Simulation summary

With r²SCAN, we obtain for Rb2SrBeH6 (space group P21) a formation energy of -0.4 eV per atom.
With GFN1-xTB (tight binding), we obtain for ordered Ga0.75Al0.25N (space group Cm) a volume per atom of 13 Å^3/atom.
With r2SCAN+D3(BJ)-ATM, we obtain for RbLiWO4 (space group I-4) a frequency of the lowest Γ-point optical mode (negative values denote imaginary frequencies) of 78.10 1/cm, an average high-frequency dielectric constant of 2.484, a direction-averaged n(0) of 1.576 and a birefringence (n_e − n_o) of 0.008.
Calculations on CuGaSi2As4 (space group I-42m) (temperature: 600, bands: hse06, carriers: holes, doping: 19) with strained cells' stresses (r2SCAN) yield a longitudinal elastic constant c_l (input to AMSET) of 147 GPa.
With r²SCAN, we obtain for the (001) surface plane of V2SiO5 (space group I41/amd) (remark: may be polar) a surface energy of 2.2 J m-2.
With r2SCAN+rVV10, we obtain for Ba6Te5S (space group C2/m) an elastic stiffness C46 of 10.9 GPa.
Calculations on CdHgZn2Te4 (space group Cm) (uniaxially strained by +1% along [100]) with GGA-PBEsol yield a frequency of the lowest Γ-point optical mode (negative values denote imaginary frequencies) of 25.22 1/cm.
With r²SCAN, we obtain for CaGe(PO4)2 (space group C2/m) an E_above_hull of 0.0 meV atom⁻¹, an atomisation energy per atom of 5.47 eV per atom and a density ρ of 3.64 g/cm^3.
Calculations on CaY2SnN (space group P4/mmm) with r²SCAN yield a lightness in the CIE L*a*b* color space of 65, a colour parameter a* of 2, a b* of -4 and a CIELAB chroma C* of 4.
Calculations on ordered Sn0.5Ge0.5S (space group Pmc21) (calculated at 600 K) with r2SCAN+rVV10 yield a frequency ω at which the normalized cumulative κ_L of 100 nm grains reaches 50% of 56 1/cm and a frequency ω at which the normalized cumulative κ_L of 100 nm grains reaches 90% of 123 1/cm.
With r2SCAN+SOC, we obtain for LaGaO3 (space group P4/mbm) a VB spin splitting of 0.00 meV, a k-linear spin-splitting coefficient of the valence band of 0.00 eV Å, a spin splitting of the conduction band of 0.00 meV and a coefficient α of the linear-in-k spin splitting in the conduction band of 0.00 eV Å.
With r2SCAN with HSE06 band edges, we obtain for Al on Si's site in Bi12SiO20 (space group I23) a number of singly occupied orbitals in the +1 charge state of 0.00, a number of singly occupied orbitals in the 0 charge state of 1 and a number of singly occupied orbitals in the -1 charge state of 0.00.
With r²SCAN, we obtain for BeGeB2P4 (space group I-4) a formation energy of -0.3 eV per atom.
Calculations on amorphous In73Al13Sn8Ga6 oxide with r²SCAN (remark: a learned potential made the glass) yield an ε(0) of 14.896.
With r²SCAN, we obtain for AgMgGe2O6 (space group C2/c) (remark: elastically unstable) an elastic stiffness C46 of 23.2 GPa.
Calculations on Y3Pd2Ge4 (space group C2/m) with r²SCAN yield a mean Bader charge on yttrium atoms of 1.77 e, a mean Bader charge on palladium atoms of -1.11 e and a mean Bader charge on germanium atoms of -0.77 e.
Calculations on monolayer arsenene on TaN(110) with r2SCAN+rVV10 with HSE06 band edges (remark: the sheet didn't stay whole; this method failed a lab check: a barrier's change between two contacts, against spectra) yield an electron barrier height of 1.16 eV and a hole barrier height of 0.947 eV.
Calculations on C6H16Cl2N2Pd (space group Cc) with r2SCAN+rVV10 yield a hole effective mass m_h* at 2° from [001] of 6.9 m0 and an effective hole mass along a direction tilted 2° from the normal to the b–c plane of 12 m0.
With r²SCAN, we obtain for Fr2ZrW3O12 (space group C2) an E_above_hull of 0.0 meV atom⁻¹, a density ρ of 7.31 g/cm^3 and a formation energy per atom including spin-orbit coupling of -2.615 eV per atom.
Calculations on TlBiO2 (space group C2/c) with DD-RSH-CAM with spin-orbit coupling yield a computed E_gap of 2.6 eV.
With r²SCAN, we obtain for the (001) surface plane of Al2IrO6 (space group P42/mnm) (terminated by AlO2 over IrO2) an outward displacement of the outermost Al atoms relative to the slab centre of -0.33 Å and an outward displacement of the outermost O atoms relative to the slab centre of -0.05 Å.
With r2SCAN+rVV10, we obtain for a film of H-phase Ti2AlN(0001) on β-Li3Sb(111) a d_min (film–substrate) of 2.76 Å and an interface dipole barrier of 2.91 eV.
Calculations on Ba2SrZn2Ga2 (space group R-3m) with r2SCAN+rVV10 yield a N(E_F) of 0.53 per eV per atom.
With r²SCAN, we obtain for a complex of Si-site Zr and Si-site Ga in alpha-quartz SiO2 (space group P3221) an E_b (positive = bound) for (Ga_Si–Zr_Si)^× formed from Ga_Si^× + Zr_Si^× of 0.05 eV and an E_b (positive = bound) for (Ga_Si–Zr_Si)′ formed from Ga_Si′ + Zr_Si^× of -0.11 eV.